Calculated properties

RPBE run on DyEr3(0001) (space group P6_3/mmc, #194) finished: RPBE molecular adsorption energy of H2 = -0.09 eV